Computed values

When La2SiO5 (lanthanum oxyorthosilicate) [C2/c, no. 15] is calculated with DFT (r2SCAN), the r.m.s. amplitude of vibration of oxygen parallel to the a axis at 298 K is 0.106 Å, the RMS atomic displacement (O, b axis, 298 K) is 0.107 Å and the rms vibrational amplitude of oxygen in the c direction at 298 K is 0.104 Å.